Calculated properties

Ag2RhY [P4/mmm] by r2SCAN => ρ × λ (worst axis) 36.8 ×10⁻¹⁶ Ω m²
lanthanum aluminum germanide [P63/mmc] by r2SCAN => ρ × λ (worst axis) 52.7 ×10⁻¹⁶ Ω m²
Ga2ZnNiSc4 [R-3m] by r2SCAN => ρ × λ (worst axis) 19.9 ×10⁻¹⁶ Ω m²
HfNiGa [P-62m] by r2SCAN => ρ × λ (worst axis) 364 ×10⁻¹⁶ Ω m²
Zn2Pt8Mn [C2/m] by r2SCAN => ρ × λ (worst axis) 21.0 ×10⁻¹⁶ Ω m²
FeNi3Cu4 [C2/m] by r2SCAN => ρ × λ (worst axis) 14.1 ×10⁻¹⁶ Ω m²
AlAg2Ca8 [C2/m] by r2SCAN => ρ × λ (worst axis) 36.0 ×10⁻¹⁶ Ω m²
Pd6As [P4/mmm] by r2SCAN => ρ × λ (worst axis) 12.9 ×10⁻¹⁶ Ω m²
FePd6Au5 [Cmmm] by r2SCAN => ρ × λ (worst axis) 18.0 ×10⁻¹⁶ Ω m², current spin polarization 46 %
AuTi4C2S [P-6m2] by r2SCAN => ρ × λ (worst axis) 24.2 ×10⁻¹⁶ Ω m², current spin polarization 9 %
Rh5Nb2Ta [Pbam] by r2SCAN => ρ × λ (worst axis) 18.2 ×10⁻¹⁶ Ω m²
SnPd2Y5 [I4/mcm] by r2SCAN => ρ × λ (worst axis) 30.8 ×10⁻¹⁶ Ω m²
ThSiH [Cmcm] by r2SCAN => ρ × λ (worst axis) 18.8 ×10⁻¹⁶ Ω m²
TiYP2 [R-3m] by r2SCAN => ρ × λ (worst axis) 18.1 ×10⁻¹⁶ Ω m²
SnAuMg2La [I4mm] by r2SCAN => ρ × λ (worst axis) 31.9 ×10⁻¹⁶ Ω m²
SnGaZr4 [P4/mcc] by r2SCAN => ρ × λ (worst axis) 18.1 ×10⁻¹⁶ Ω m²
ZrPu2Cs3Se6 [C2/m] by r2SCAN+rVV10 => ρ × λ (worst axis) 389 ×10⁻¹⁶ Ω m², current spin polarization 100 %
SnCu3 [I4/mmm] by r2SCAN => ρ × λ (worst axis) 10.2 ×10⁻¹⁶ Ω m²
LuScCoSi2 [C2/m] by r2SCAN => ρ × λ (worst axis) 76.7 ×10⁻¹⁶ Ω m², current spin polarization 29 %
Fe2CaGe3 [Cmcm] by r2SCAN => ρ × λ (worst axis) 112 ×10⁻¹⁶ Ω m²
Sc4CNS2 [P-3m1] by r2SCAN => ρ × λ (worst axis) 166 ×10⁻¹⁶ Ω m²
Ga2YGe [P4/mmm] by r2SCAN => ρ × λ (worst axis) 10.2 ×10⁻¹⁶ Ω m²
CoAl2 [P4/mmm] by r2SCAN => ρ × λ (worst axis) 17.3 ×10⁻¹⁶ Ω m²
PdCo2Hf [P4/mmm] by r2SCAN => ρ × λ (worst axis) 16.1 ×10⁻¹⁶ Ω m², current spin polarization -35 %